DFT-r2SCAN gives O4ReSr (#60) (remark: the magnetic order is undecided) a largest atomic magnetic moment of 0.38 μ_B, a magnetic polarization J of 0.13 T and an energy advantage of parallel spin alignment over the best alternative arrangement of -1 meV per magnetic atom.